Computed values

NdPt2Ge2 (space group P4/nmm) by r²SCAN -> cell volume (Z = 2) 190.0 Å³
half-Heusler yttrium palladium bismuthide (space group F-43m, no. 216) by r²SCAN -> cell volume (12 atoms) 299.6 Å³
K2BrI (space group R-3m) by PET-OMAD-S (machine-learned potential) -> cell volume (hexagonal axes, 12 atoms) 465.8 Å³
Sr2HfZrO6 (space group C2/m) by optB88-vdW -> cell volume (20 atoms) 280.2 Å³, volume per atom 14.01 Å³
C4SiV2Zr (space group P3m1, no. 156) by GGA-PBEsol -> cell volume 95.06 Å³, number of formula units Z 1
BaBrSi (space group I-4, no. 82) by r²SCAN -> cell volume (Z = 8) 928.6 Å³
MgZnSn2O6 (space group R3) by GGA-PBEsol -> cell volume (hexagonal axes, 30 atoms) 337.7 Å³, volume per atom 11.26 Å³
RbV2O5 (space group Pmmn) by SevenNet-l3i5 (machine-learned potential) -> cell volume 267.4 Å³, number of formula units Z 2, volume per atom 16.71 Å³
CuAu-ordered Ga2AsP (space group P-4m2) by GFN1-xTB (tight binding) -> cell volume (4 atoms) 92.81 Å³
F6Li3Lu (space group R3, no. 146) by r²SCAN -> cell volume (hexagonal axes) 320.7 Å³, number of atoms in the cell 30
hafnium diselenide (HfSe2) (space group R-3m, no. 166) by rev-vdW-DF2 -> cell volume (hexagonal axes) 230.3 Å³, number of atoms in the cell 9
HfSSe5Zr2 (space group Cm, no. 8) by PBE+D3(BJ) -> cell volume (Z = 2) 430.9 Å³
Nb2C (space group Pnma) by MS2 -> cell volume 167.3 Å³, number of atoms in the cell 12
MoPd12Zn3 (space group P4/mmm) by r²SCAN -> cell volume 233.9 Å³, number of atoms in the cell 16, volume per atom 14.62 Å³
Co8Rh15S32W (space group R-3m, no. 166) by r²SCAN -> cell volume (hexagonal axes) 2851 Å³, number of atoms in the cell 168
Hg4Mg3S5Se2 (space group R3m, no. 160) by r²SCAN -> cell volume (hexagonal axes) 1075 Å³, number of atoms in the cell 42
NiP4Si3 (space group Pmc2_1, no. 26) by r²SCAN -> cell volume 553.9 Å³, number of atoms in the cell 32, volume per atom 17.31 Å³
L12 MnNi3 (space group Pm-3m) by r²SCAN -> cell volume 44.67 Å³, number of formula units Z 1
AsGaInSb (space group Pm, no. 6) by GGA-PBEsol -> cell volume 226.8 Å³, number of formula units Z 2
L12 Pt3Zn by GGA-PBE -> cell volume 60.63 Å³, number of formula units Z 1
ordered Rb0.75Na0.25O3 (space group I-42m, no. 121) by SevenNet-l3i5 (machine-learned potential) -> cell volume 594.7 Å³, number of atoms in the cell 32
EuGa4 (space group I4/mmm, no. 139) by r²SCAN -> cell volume 201.5 Å³, number of formula units Z 2
Hf2Se8SnZr (space group C2/m, no. 12) by vdW-DF-cx -> cell volume (24 atoms) 622.6 Å³
OSSn (space group Pca2_1, no. 29) by r2SCAN+rVV10 -> cell volume 228.5 Å³, number of formula units Z 4, volume per atom 19.04 Å³
Ba12Zn6Al (space group Im-3) by r²SCAN -> cell volume 1612 Å³, number of atoms in the cell 38, volume per atom 42.42 Å³
C14H4S12 (space group P-1) by HSE06+D3 -> cell volume (30 atoms) 484.3 Å³
AgCaPdSi2 (space group I-4m2, no. 119) by r²SCAN -> cell volume 181.5 Å³, number of formula units Z 2, volume per atom 18.15 Å³
CaGa2S4 (space group Cccm) by PET-MAD-S 1.6 (machine-learned potential) -> cell volume 620.5 Å³, number of formula units Z 4
Ba3GeO5 (space group P4/ncc) by r²SCAN -> cell volume (Z = 4) 628.6 Å³
Cl6Cs2IrLi (space group Fm-3m, no. 225) by r²SCAN -> cell volume 1037 Å³, number of formula units Z 4
Br6CsIn2Y (space group R3, no. 146) by GGA-PBEsol -> cell volume (hexagonal axes) 1182 Å³, number of formula units Z 3
CaO6Rh2 (space group P-31m, no. 162) by TM -> cell volume (Z = 1) 114.7 Å³